Simulation summary

r2SCAN run on Ca2MgCu4Ge3 (P-4m2) finished: unscreened plasma energy of free electrons = 5.10 eV, lowest plasmon = 13.86 eV, plasmonic quality −ε1/ε2 at 633 nm = 0.72, sunlight absorbed by an opaque piece = 39 %, daylight through a 10 nm film = 48 %, width of hyperbolic range = 0.00 eV